Calculated properties

Compound, Space group, Method, Instantaneous on-site magnetic moment m_inst (DMFT) [Bohr magnetons], Long-lived local magnetic moment (DMFT) [Bohr magnetons], Band gap of the paramagnetic state from DMFT [eV]
Hg2O7Ru2, "Fd-3m, no. 227", "PBEsol+DMFT at 600 K, paramagnetic", 2.273, 1.76, 0.0